Simulation summary

Within r2SCAN, CaAl3Ge in Cm (lattice parameters set to CaGa3Ge values) is found to have an electron-phonon coupling constant λ of 0.525 and an electron MFP at 300 K of 6.428 nm.